Computed values

compound & space group & method & E$_{form}$ [eV atom⁻¹] \\
\hline
BaAuSi & P-6m2 & r2SCAN & -0.66 \\
AgCuZr & P$\bar{6}$m2, #187 & r2SCAN & -0.06 \\
Co$_{2}$O$_{16}$P$_{5}$ & P2/c, #13 & r2SCAN+U & -2.03 \\
Ni2InO4 & Fd-3m & r2SCAN & -1.33 \\